Computed values

formula & space group & theory & result \\
\hline
InSbTe$_{3}$ & Cmc2$_{1}$ & rev-vdW-DF2 & unit-cell volume 651.8 Å³; number of atoms in the cell 20; volume per atom 32.59 Å³ \\
Rh$_{2}$MnSc & P4/mmm & DFT-PBEsol & unit-cell volume 58.79 Å³; number of atoms in the cell 4 \\
Al$_{2}$PAs & F$\bar{4}$3m & GFN1-xTB (tight binding) & unit-cell volume 1372 Å³; number of formula units Z 16 \\
AuLaO$_{2}$ & R$\bar{3}$m & DFT-PBE & unit-cell volume (hexagonal axes) 238.3 Å³; number of atoms in the cell 12 \\